First-principles data

Within DFT (r2SCAN), Hf₃Os₂Sb₂ (I4/mmm) is found to have a net magnetic moment of 0.00 μB/formula unit.
Within DFT (r2SCAN), CrRuIrAl (F4̄3m) is found to have a net magnetic moment of 0.00 μB/formula unit.
Within r²SCAN+rVV10, BaCoO2 (P3121) is found to have a net magnetic moment of 0.00 μB/formula unit.
Within DFT (r2SCAN), Ba2PtAl (R3m) (remark: the magnetic order is undecided) is found to have a net magnetic moment of 0.69 μB/formula unit.
Within r²SCAN+rVV10, AcSCl (Pbca) is found to have a net magnetic moment of 0.00 μB/formula unit.
LaTiAsO₆ (P6₃22) was studied in r²SCAN+U, where its net magnetic moment equals 0.00 μB/formula unit.
Within r²SCAN+rVV10, Cs₂AgAuF₆ (I4/mmm) is found to have a net magnetic moment of 0.00 μB/formula unit.
K₂NiAs₂ (Cmcm) was studied in DFT (r2SCAN), where its net magnetic moment equals 0.00 μB/formula unit.
Ti₉Au₂Si₂C₆ (R3̄m) was studied in DFT (r2SCAN), where its net magnetic moment equals 0.00 μB/formula unit.
Cs₂HgPdCl₆ (P4/mmm) was studied in r²SCAN+rVV10, where its net magnetic moment equals 0.00 μB/formula unit.
BaCrO₃ (P4/mbm) was studied in r²SCAN+U, where its net magnetic moment equals 0.00 μB/formula unit.
FeRhO₄ (I4₁md) was studied in r²SCAN+U, where its net magnetic moment equals 3.0 μB/formula unit.
Within DFT (r2SCAN), TaNb₂Mo₂ (I4/mmm) is found to have a net magnetic moment of 0.00 μB/formula unit.
Within r²SCAN+rVV10, ScAsS₃ (Pnma) is found to have a net magnetic moment of 0.00 μB/formula unit.
Within DFT (r2SCAN), LiBeSc₂Ti₄N₇ (R3m) is found to have a net magnetic moment of 0.00 μB/formula unit.
Within r²SCAN+rVV10, KAuTe (P63/mmc) is found to have a net magnetic moment of 0.00 μB/formula unit.